First-principles data

With DFT-r2SCAN, we obtain for SnAuPdSc [F4̄3m] a conventional cell volume of 294.9 Å³ and a number of formula units Z of 4.